Calculated properties

C22H36N6NiO2S4 in P-1, triclinic / r2SCAN+rVV10 / distance to the convex hull 136 meV/atom / cohesive energy (E_coh) 4.48 eV/atom / mass per unit volume 1.52 g/cm³
RbTlHg2Br6 in C2/c, monoclinic / r2SCAN+rVV10 / distance to the convex hull 57 meV/atom / cohesive energy (E_coh) 2.24 eV/atom / mass per unit volume 5.54 g/cm³ / spin-orbit-corrected formation energy per atom -0.864 eV/atom
Cs3Pm2ErTe6 in C2/m, monoclinic / r2SCAN+rVV10 (remark: 4f levels left out) / distance to the convex hull 2 meV/atom / mass per unit volume 5.65 g/cm³ / spin-orbit-corrected formation energy per atom -1.655 eV/atom
Ca2B8O13(OH)2 in P-1, triclinic / r2SCAN / distance to the convex hull 0.0 meV/atom / cohesive energy (E_coh) 6.36 eV/atom / mass per unit volume 2.58 g/cm³
LaCrO4Br in C2/m / r2SCAN / distance to the convex hull 0.0 meV/atom / cohesive energy (E_coh) 5.35 eV/atom / mass per unit volume 4.26 g/cm³
Pb5Al3F19 in I4cm, tetragonal / r2SCAN / distance to the convex hull 2 meV/atom / cohesive energy (E_coh) 4.70 eV/atom / mass per unit volume 6.62 g/cm³ / spin-orbit-corrected formation energy per atom -3.091 eV/atom
Cs3AcPu2S6 in C2/m, monoclinic / r2SCAN+rVV10 / distance to the convex hull 10 meV/atom / cohesive energy (E_coh) 4.70 eV/atom / mass per unit volume 5.71 g/cm³
MgVO2 in Fd-3m, cubic / r2SCAN+U / distance to the convex hull 3 meV/atom / mass per unit volume 4.60 g/cm³
CePu2N4 in Fd-3m, cubic / r2SCAN / distance to the convex hull 46 meV/atom / cohesive energy (E_coh) 5.66 eV/atom / mass per unit volume 9.80 g/cm³ / spin-orbit-corrected formation energy per atom -1.488 eV/atom
Cs3RbOs2O8 in P-3m1 / r2SCAN / distance to the convex hull 27 meV/atom / cohesive energy (E_coh) 4.50 eV/atom / mass per unit volume 5.26 g/cm³ / spin-orbit-corrected formation energy per atom -1.522 eV/atom
Li2ErTmS4 in P2/m, monoclinic / r2SCAN (remark: 4f levels left out) / distance to the convex hull 0.0 meV/atom / mass per unit volume 5.02 g/cm³
(NH4)4P4S8·2H2O in Pbam / r2SCAN+rVV10 / distance to the convex hull 14 meV/atom / cohesive energy (E_coh) 3.41 eV/atom / mass per unit volume 1.65 g/cm³
TmMoO4F in C2/m, monoclinic / r2SCAN (remark: 4f levels left out) / distance to the convex hull 28 meV/atom / mass per unit volume 5.28 g/cm³
Pu(SO4)2 in R3 / r2SCAN+U / distance to the convex hull 0.0 meV/atom / mass per unit volume 4.01 g/cm³
RbCaH2F in P4/mmm, tetragonal / r2SCAN / distance to the convex hull 7 meV/atom / cohesive energy (E_coh) 3.25 eV/atom / mass per unit volume 2.70 g/cm³
KTl2NpF8 in I-4m2 / r2SCAN / distance to the convex hull 51 meV/atom / cohesive energy (E_coh) 4.37 eV/atom / mass per unit volume 6.34 g/cm³ / spin-orbit-corrected formation energy per atom -2.983 eV/atom
Pa2Br8Cl in C2/m, monoclinic / r2SCAN+rVV10 / distance to the convex hull 21 meV/atom / cohesive energy (E_coh) 4.11 eV/atom / mass per unit volume 4.99 g/cm³ / spin-orbit-corrected formation energy per atom -1.676 eV/atom
Rb3Pb2NiF9 in P-3m1, trigonal / r2SCAN+U / distance to the convex hull 42 meV/atom / mass per unit volume 5.37 g/cm³ / spin-orbit-corrected formation energy per atom -2.609 eV/atom
Rb2MgNp3O12 in C2/m, monoclinic / r2SCAN+U / distance to the convex hull 60 meV/atom / mass per unit volume 5.85 g/cm³
CeSmO2Cl2 in P4mm, tetragonal / r2SCAN+U (remark: 4f levels left out) / distance to the convex hull 4 meV/atom / mass per unit volume 5.89 g/cm³ / total magnetization excluding the 4f moments of samarium 1 μB per formula unit
BaTeSe in C2, monoclinic / r2SCAN+rVV10 / distance to the convex hull 101 meV/atom / cohesive energy (E_coh) 3.97 eV/atom / mass per unit volume 5.17 g/cm³ / spin-orbit-corrected formation energy per atom -1.494 eV/atom
Rb2NaAgCl5 in Cmc21 / r2SCAN+rVV10 / distance to the convex hull 73 meV/atom / cohesive energy (E_coh) 3.06 eV/atom / mass per unit volume 3.20 g/cm³
PdAu2F8 in C2/m / r2SCAN+rVV10 / distance to the convex hull 112 meV/atom / cohesive energy (E_coh) 2.89 eV/atom / mass per unit volume 6.95 g/cm³ / spin-orbit-corrected formation energy per atom -1.156 eV/atom
Sr3La3Zn2RuO12 in Cm, monoclinic / r2SCAN / distance to the convex hull 18 meV/atom / cohesive energy (E_coh) 5.61 eV/atom / mass per unit volume 6.28 g/cm³